Computed values

PBE0 gives F on O's site next to Nb on Hf's site in monoclinic HfO2 (space group P21/c) a transition level ε(2+/+) measured from the VBM of 3.77 eV and a transition level ε(+/0) measured from the VBM of 4.48 eV.